Computed values

tetragonal Ta in P4₂/mnm was studied in r²SCAN, where its largest phonon frequency in the Brillouin zone equals 235 cm-1, its ⟨ωph⟩ equals 129 cm-1, its Debye temperature from the mean lattice vibrational frequency equals 247 K, its maximum phonon gap width Δω_max equals 0 cm-1, its zero-point vibrational energy equals 23.9 meV/atom and its specific heat at constant volume at 298 K equals 0.133 J/g·K. In the lab, Ta (Im-3m) shows a Debye temperature of 240 K (low-temperature value). Within r²SCAN, Mg₁₅ZnO₁₆ in P4/mmm is found to have a largest phonon frequency in the Brillouin zone of 711 cm-1, a frequency of the uppermost LO branch as q → 0 of 711 cm-1, a ⟨ωph⟩ of 393 cm-1, a Debye temperature from the mean lattice vibrational frequency of 754 K, a maximum phonon gap width Δω_max of 0 cm-1 and a zero-point vibrational energy of 73.1 meV/atom. monoclinic Fe₃Se₄ was studied in r2SCAN+rVV10 (remark: may be too low, without LO-TO splitting), where its largest phonon frequency in the Brillouin zone equals 239 cm-1. Within r²SCAN, Co₃Pt₅ in Cmmm is found to have a largest phonon frequency in the Brillouin zone of 238 cm-1, a ⟨ωph⟩ of 144 cm-1, a Debye temperature from the mean lattice vibrational frequency of 277 K, a maximum phonon gap width Δω_max of 6 cm-1, a zero-point vibrational energy of 26.8 meV/atom and a specific heat at constant volume at 298 K of 0.166 J/g·K. Within r²SCAN, InSbO₄ in P2₁/c is found to have a largest phonon frequency in the Brillouin zone of 772 cm-1, a ⟨ωph⟩ of 379 cm-1, a Debye temperature from the mean lattice vibrational frequency of 727 K, a maximum phonon gap width Δω_max of 38 cm-1, a zero-point vibrational energy of 70.5 meV/atom and a specific heat at constant volume at 298 K of 0.370 J/g·K. Within r2SCAN+U, CaV₂O(PO₄)₂ in Pnma is found to have a largest phonon frequency in the Brillouin zone of 1254 cm-1, a frequency of the uppermost LO branch as q → 0 of 1254 cm-1, a ⟨ωph⟩ of 475 cm-1, a Debye temperature from the mean lattice vibrational frequency of 912 K, a maximum phonon gap width Δω_max of 266 cm-1 and a zero-point vibrational energy of 88.4 meV/atom. Sr2FeO3 in Immm was studied in r2SCAN+U, where its largest phonon frequency in the Brillouin zone equals 644 cm-1, its frequency of the uppermost LO branch as q → 0 equals 641 cm-1, its ⟨ωph⟩ equals 256 cm-1, its Debye temperature from the mean lattice vibrational frequency equals 491 K, its maximum phonon gap width Δω_max equals 0 cm-1 and its zero-point vibrational energy equals 47.6 meV/atom. SrLaAsTe in R3m was studied in r2SCAN+rVV10, where its largest phonon frequency in the Brillouin zone equals 197 cm-1, its frequency of the uppermost LO branch as q → 0 equals 197 cm-1, its ⟨ωph⟩ equals 112 cm-1, its Debye temperature from the mean lattice vibrational frequency equals 215 K, its maximum phonon gap width Δω_max equals 0 cm-1 and its zero-point vibrational energy equals 20.9 meV/atom.